Computed values

Calculations on trigonal AlGeP (space group P3m1) with hybrid DFT (HSE06) yield a hole Fermi surface complexity factor (HSE06) of 2.0, a smallest principal hole effective mass (HSE06) of 0.20 m0, a largest eigenvalue of the HSE06 hole effective mass tensor of 6.42 m0, a minimum vertical separation between the two highest valence bands near the VBM (HSE06) of 0.17 eV, an assured valence-band Fermi surface complexity factor Nv*K* from HSE06 of 2.0 and an assured HSE06 hole DOS effective mass of 0.46 m0.